With r2SCAN meta-GGA, we obtain for GaAlTeO6 [P42nm] a total spin moment of 0.00 μB per formula unit. Calculations on rock-salt InAs with r2SCAN meta-GGA yield a net magnetic moment of 0.00 μB per formula unit.